Calculated properties

When Co4Al3Si (P4/mmm) is calculated with PBEsol+DMFT, the γel is 22.360 mJ/(mol K²).
We ran PBEsol+DMFT on CoPtAs (F-43m) and found that its γel is 11.682 mJ/(mol K²).
When a TiTa2Se4(110) slab (C2/m) (13.1 Å film) is calculated with PBEsol+DMFT, the γel is 30.639 mJ/(mol K²).
We ran PBEsol+DMFT on V5MnFe4 (P4/mmm) (+1.5% biaxial strain in the (001) plane) and found that its γel is 77.57 mJ/(mol K²).
We ran PBEsol+DMFT on ZrIrNiSn (R3m) (-2.4% uniaxial strain along [11-20]) and found that its γel is 8.084 mJ/(mol K²).
We ran PBEsol+DMFT on W5Co (Cmmm) (-2.25% uniaxial strain along [100], other dimensions held) and found that its γel is 35.640 mJ/(mol K²).
We ran PBEsol+DMFT on Hf2NbN2 (R3m) and found that its γel is 5.065 mJ/(mol K²).
When Zr4WCr (P4/mmm) (on the lattice of Ta4WCr) is calculated with PBEsol+DMFT, the γel is 26.268 mJ/(mol K²).
When B2 TiRu (Pm-3m) is calculated with PBEsol+DMFT, the γel is 1.288 mJ/(mol K²).
When anti-rutile dititanium nitride (Ti2N) is calculated with PBEsol+DMFT, the γel is 4.389 mJ/(mol K²).
When ZrCo6P4 (P-6m2) is calculated with PBEsol+DMFT, the γel is 24.88 mJ/(mol K²).
When a (001)-oriented film of Co2Ag2Cu (about 11 Å thick (on the ordered crystal's own axes), with In for the outermost Ag) is calculated with PBEsol+DMFT, the γel is 65.65 mJ/(mol K²).
When CrWPt8Pd2 (Fmmm) is calculated with PBEsol+DMFT, the γel is 54.06 mJ/(mol K²).
We ran PBEsol+DMFT on PtPdAgIn (Cmm2) and found that its γel is 2.540 mJ/(mol K²).
We ran PBEsol+DMFT on A15 Cr3Ge and found that its γel is 9.232 mJ/(mol K²).
When D022 niobium trialuminide (NbAl3) is calculated with PBEsol+DMFT, the γel is 1.704 mJ/(mol K²).
When niobium diselenide (NbSe2) (P63mc) is calculated with PBEsol+DMFT, the γel is 7.902 mJ/(mol K²). In the lab, NbSe2 (P63/mmc) shows a Sommerfeld coefficient of 20.49 mJ/(mol K²).
We ran PBEsol+DMFT on CaCo3CuB (P6/mmm) (+0.75% biaxial strain in the (0001) plane) and found that its γel is 44.358 mJ/(mol K²).
When a Ba2RhPdGa(100) slab (P4/nmm) (8.9 Å film) is calculated with PBEsol+DMFT, the γel is 5.955 mJ/(mol K²).
When MnFeCoPt (I-4m2) (on the lattice of MnFeCoNi) is calculated with PBEsol+DMFT, the γel is 33.252 mJ/(mol K²).
We ran PBEsol+DMFT on HfNi4S4 (I-42m) (+1% biaxial strain in the (110) plane) and found that its γel is 67.482 mJ/(mol K²).
We ran PBEsol+DMFT on a ScTiO(110) slab (P4/nmm) (6.6 Å film) and found that its γel is 8.133 mJ/(mol K²).
We ran PBEsol+DMFT on HfTa2Mn3 (P4/mmm) and found that its γel is 20.352 mJ/(mol K²).
When AlB2-type vanadium diboride (VB2) (-1.5% uniaxial strain along [0001]) is calculated with PBEsol+DMFT, the γel is 3.321 mJ/(mol K²). Experimentally, unstrained VB2 (P6/mmm) has a Sommerfeld coefficient of 4.83 mJ/(mol K²).
We ran PBEsol+DMFT on W3MoN4 (Cm) and found that its γel is 10.808 mJ/(mol K²).
We ran PBEsol+DMFT on the (110) surface of HfRhCoGa (F-43m) (6.5 Å film) and found that its γel is 7.952 mJ/(mol K²).
When Co2NiAl (P4/mmm) is calculated with PBEsol+DMFT, the γel is 55.00 mJ/(mol K²).
When SrCo2Sn2 (I4/mmm) is calculated with PBEsol+DMFT, the γel is 11.565 mJ/(mol K²).
When Ti5Co6Cu (Immm) is calculated with PBEsol+DMFT, the γel is 35.52 mJ/(mol K²).
We ran PBEsol+DMFT on BaSrNiSbO6 (F-43m) and found that its γel is 10.42 mJ/(mol K²).
We ran PBEsol+DMFT on Zr2TiVAs2 (Immm) and found that its γel is 8.556 mJ/(mol K²).
When HfV3Al2C2 (P3m1) is calculated with PBEsol+DMFT, the γel is 11.944 mJ/(mol K²).